First-principles data

formula; space group; method; cell volume V (40 atoms) [Å³]; volume per atom [Å³]
Rb4LiMn3Br12; Im-3m; r²SCAN+U+rVV10; 1181; 29.52